Calculated properties

## K2MgZnP2 in Ibam
r2SCAN+rVV10 results
net magnetization: 0.00 μB per atom